PtNiAl3 [P3m1, trigonal] (under an applied pressure of 4 GPa) was studied in r2SCAN, where its volumetric change equals -2.433 %.
L10 TiAl (under an applied pressure of 10 GPa) was studied in PBEsol, where its volumetric change equals -6.956 %.
Within PBEsol, β-cristobalite SiO2 [I-42d, tetragonal] (under an applied pressure of 2 GPa) is found to have a volumetric change of -8.392 %.
Within PBEsol, OsO2 [P42/mnm, tetragonal] (under an applied pressure of 5 GPa) is found to have a volumetric change of -1.586 %.
Within PBEsol, akimotoite (MgSiO3) [R-3] (at 3 GPa) is found to have a volumetric change of -1.442 %.
KLiTe [P4/nmm, tetragonal] (under an applied pressure of 1 GPa) was studied in PBEsol, where its volumetric change equals -4.112 %.
α-Ga2O3 (under an applied pressure of 12 GPa) was studied in PBEsol, where its volumetric change equals -4.823 %.
PbTiO3 [P4mm, tetragonal] (under an applied pressure of 4 GPa) was studied in PBEsol, where its volumetric change equals -4.522 %.
CuCd4As3 [P-6m2, hexagonal] (under an applied pressure of 1 GPa) was studied in PBEsol, where its volumetric change equals -1.899 %.
Within PBEsol, Nb2C [P-3m1, trigonal] (under an applied pressure of 6 GPa) is found to have a volumetric change of -2.415 %.
NaTlO2 [R-3m] (at 3 GPa) was studied in PBEsol, where its volumetric change equals -3.353 %.
Within r2SCAN, RbN3 [P4/mmm, tetragonal] (under an applied pressure of 12 GPa) is found to have a volumetric change of -24.83 %.
TaP [I41md, tetragonal] (under an applied pressure of 2 GPa) was studied in PBEsol, where its volumetric change equals -0.890 %.